Calculated properties

Sr2Rh4Sn3Sb (P-4m2) / DFT (r2SCAN) / energy above the ground-state hull 17 meV/atom / cohesive energy E_c 4.46 eV per atom / density of states at the Fermi energy 0.51 per eV per atom / unrenormalised electronic heat capacity coefficient 11.9 mJ/(mol K²) / crystallographic density D_x 7.97 g/cm^3 / E_form (SOC) -0.693 eV per atom
YCo2Al3 (Cmcm) / DFT (r2SCAN) / energy above the ground-state hull 82 meV/atom / cohesive energy E_c 4.49 eV per atom / density of states at the Fermi energy 0.60 per eV per atom / unrenormalised electronic heat capacity coefficient 8.46 mJ/(mol K²) / crystallographic density D_x 5.05 g/cm^3
Ni2Be4Si (P6_3mc) / DFT (r2SCAN) / energy above the ground-state hull 3 meV/atom / cohesive energy E_c 4.52 eV per atom / density of states at the Fermi energy 0.10 per eV per atom / unrenormalised electronic heat capacity coefficient 1.54 mJ/(mol K²) / crystallographic density D_x 4.90 g/cm^3
Y6NiPt (Pmc2_1) / DFT (r2SCAN) / energy above the ground-state hull 3 meV/atom / cohesive energy E_c 4.86 eV per atom / density of states at the Fermi energy 0.91 per eV per atom / unrenormalised electronic heat capacity coefficient 17.04 mJ/(mol K²) / crystallographic density D_x 5.96 g/cm^3 / E_form (SOC) -0.475 eV per atom
NiHf2S4 (Cm) / DFT (r2SCAN) / C_V at 50 K 37.1 J/(mol K) / C_V at 100 K 87.5 J/(mol K) / C_V at 200 K 139.3 J/(mol K) / C_V at 298 K 156.8 J/(mol K) / C_V at 600 K 170.1 J/(mol K) / C_V at 1000 K 172.9 J/(mol K)
Sc2ZnAl5 (Pbam) / DFT (r2SCAN) / energy above the ground-state hull 0.0 meV/atom / cohesive energy E_c 3.91 eV per atom / density of states at the Fermi energy 0.30 per eV per atom / unrenormalised electronic heat capacity coefficient 5.60 mJ/(mol K²) / crystallographic density D_x 3.56 g/cm^3
La3Zn9Ga2 (Immm) / DFT (r2SCAN) / energy above the ground-state hull 87 meV/atom / cohesive energy E_c 2.57 eV per atom / density of states at the Fermi energy 0.54 per eV per atom / unrenormalised electronic heat capacity coefficient 17.6 mJ/(mol K²) / crystallographic density D_x 6.92 g/cm^3
SbVS4 (C2/m), 2D slab, 1 layer thick / PBEsol+DMFT / Sommerfeld constant 31.476 mJ/(mol K²)
V6RuPd (Pm-3) / PBEsol+DMFT / Sommerfeld constant 18.360 mJ/(mol K²)
Cu2ZnVS4 (I-4), using the Cu2ZnSnS4 cell parameters / PBEsol+DMFT / Sommerfeld constant 37.528 mJ/(mol K²)
indium oxychloride (InOCl) (Pmmn) / r2SCAN+rVV10 / S_vib(50 K) 9.0 J/(mol K) / S_vib(100 K) 26.1 J/(mol K) / S_vib(200 K) 57.6 J/(mol K) / S_vib(298 K) 81.3 J/(mol K) / S_vib(600 K) 129.3 J/(mol K) / S_vib(1000 K) 166.5 J/(mol K)
UMn2 (Fd-3m) / DFT (r2SCAN) / energy above the ground-state hull 121 meV/atom / cohesive energy E_c 3.93 eV per atom / density of states at the Fermi energy 1.01 per eV per atom / unrenormalised electronic heat capacity coefficient 7.17 mJ/(mol K²) / crystallographic density D_x 11.83 g/cm^3 / E_form (SOC) 0.018 eV per atom; vs measured: density 12.57 g/cm³ (C15)